Na<sub>2</sub>CdOTe (No. 123) | r²SCAN+D3(BJ) | median of the energy distribution of optical transitions: 4.091 eV
BaLa2PdO5 (P4/mbm) | r²SCAN | median of the energy distribution of optical transitions: 7.403 eV
CdNb2O6 (C2/m), -1.2% biaxial strain in the (001) plane | r²SCAN | median of the energy distribution of optical transitions: 7.747 eV | ΔE vs. the undeformed cell: 3.059 meV atom⁻¹ | average in-plane stress (σ<sub>xx</sub> + σ<sub>yy</sub>)/2 (tensile > 0): -2.827 GPa
Tl<sub>3</sub>TeO<sub>3</sub>F<sub>3</sub> (No. 146) | GGA-PBEsol | median of the energy distribution of optical transitions: 6.276 eV
MoO3 (Cc) | TASK | median of the energy distribution of optical transitions: 5.408 eV
Zn<sub>2</sub>Cd<sub>2</sub>S<sub>2</sub>SeTe (No. 5), 1 + 1 superlattice | DD-RSH-CAM | median of the energy distribution of optical transitions: 6.409 eV
anatase titanium dioxide (No. 141), -1% uniaxial strain along [100] | GGA-PBEsol | median of the energy distribution of optical transitions: 5.403 eV | ΔE vs. the undeformed cell: 0.897 meV atom⁻¹ | tension-positive uniaxial stress: -2.379 GPa
SrPbGeSe4 (Ama2) | GGA-PBEsol | median of the energy distribution of optical transitions: 3.779 eV
ZnGeP2 (Pmm2) | sX-LDA | median of the energy distribution of optical transitions: 4.598 eV
thortveitite-type magnesium pyroarsenate (No. 12) | SOGGA | median of the energy distribution of optical transitions: 10.09 eV
CsNbN2 (Fd-3m) | r²SCAN | median of the energy distribution of optical transitions: 4.340 eV
P<sub>4</sub>Se<sub>2</sub>S<sub>3</sub> (No. 15), on the lattice of As4Se2S3 | rev-vdW-DF2 | median of the energy distribution of optical transitions: 3.674 eV
Ba<sub>2</sub>ZrPbO<sub>6</sub> (No. 12) | GGA-PBEsol | median of the energy distribution of optical transitions: 7.271 eV
LuScCu<sub>2</sub>O<sub>2</sub>Se<sub>2</sub> (No. 99), -4.5% uniaxial strain along [110], other dimensions held | mBJ | median of the energy distribution of optical transitions: 6.132 eV
zirconium germanate (ZrGeO<sub>4</sub>) (No. 88) | HSE | median of the energy distribution of optical transitions: 10.60 eV